Task: estimate the HSE06 + SOC result for n-type conduction in Ag₂ZnSnS₄ (I4̄2m, No. 121).
Answer: Seebeck coefficient at 600 K (doping 1e+18 per cm³) -372 μV/K, Seebeck coefficient at 600 K (doping 1e+19 per cm³) -186 μV/K and Seebeck coefficient at 600 K (doping 1e+20 per cm³) -62 μV/K

Task: estimate the r2SCAN + SOC result for n-type conduction in orthorhombic-I ZrO₂ (Pbca, No. 61).
Answer: Seebeck coefficient at 600 K (doping 1e+18 per cm³) -733 μV/K, Seebeck coefficient at 600 K (doping 1e+19 per cm³) -534 μV/K, Seebeck coefficient at 600 K (doping 1e+20 per cm³) -337 μV/K and Seebeck coefficient at 600 K (doping 1e+21 per cm³) -150 μV/K

Task: estimate the HSE06 + SOC result for holes in Ca5Ge3O11 (P-1).
Answer: Seebeck coefficient at 600 K (doping 1e+18 per cm³) 750 μV/K, Seebeck coefficient at 600 K (doping 1e+19 per cm³) 551 μV/K, Seebeck coefficient at 600 K (doping 1e+20 per cm³) 353 μV/K and Seebeck coefficient at 600 K (doping 1e+21 per cm³) 160 μV/K

Task: estimate the HSE06 + SOC result for n-type conduction in Ga₂AlN₃ (Imm2, No. 44).
Answer: Seebeck coefficient at 600 K (doping 1e+18 per cm³) -400 μV/K, Seebeck coefficient at 600 K (doping 1e+19 per cm³) -210 μV/K and Seebeck coefficient at 600 K (doping 1e+20 per cm³) -69 μV/K

Q: What does HSE06 + SOC give for electrons in Bi3In5S12 (C2/m)?
A: The Seebeck coefficient at 600 K (doping 1e+18 per cm³) is -620 μV/K, the Seebeck coefficient at 600 K (doping 1e+19 per cm³) is -422 μV/K, the Seebeck coefficient at 600 K (doping 1e+20 per cm³) is -226 μV/K and the Seebeck coefficient at 600 K (doping 1e+21 per cm³) is -66 μV/K.

Task: estimate the HSE06 + SOC result for n-type conduction in Cu₂InAlSe₄ (I4̄, No. 82).
Answer: Seebeck coefficient at 600 K (doping 1e+18 per cm³) -334 μV/K, Seebeck coefficient at 600 K (doping 1e+19 per cm³) -155 μV/K and Seebeck coefficient at 600 K (doping 1e+20 per cm³) -49 μV/K

Task: estimate the r2SCAN + SOC result for hole-type charge carriers in Mo₃Se₄S₂ (P3m1, No. 156) (remark: The undoped crystal's own electrons and holes change the coefficient by 10 μV/K or more up to 10¹⁸ per cm³ at 600 K and up to 10¹⁹ at 900 K, and the second set's often at heavier doping and lower temperature too. Those values, of which some even have their sign reversed, hang on the gap, and on giving electrons and holes the same relaxation time. r2SCAN usually makes a gap too narrow. HSE06 gives these bands a gap of 0.83 eV).
Answer: Seebeck coefficient at 600 K (doping 1e+18 per cm³) 268 μV/K, Seebeck coefficient at 600 K (doping 1e+19 per cm³) 424 μV/K, Seebeck coefficient at 600 K (doping 1e+20 per cm³) 244 μV/K and Seebeck coefficient at 600 K (doping 1e+21 per cm³) 98 μV/K

Q: What does HSE06 + SOC give for hole-type charge carriers in Sr₂SnF₈ (C2/m, No. 12)?
A: The Seebeck coefficient at 600 K (doping 1e+18 per cm³) is 769 μV/K, the Seebeck coefficient at 600 K (doping 1e+19 per cm³) is 570 μV/K, the Seebeck coefficient at 600 K (doping 1e+20 per cm³) is 372 μV/K and the Seebeck coefficient at 600 K (doping 1e+21 per cm³) is 170 μV/K.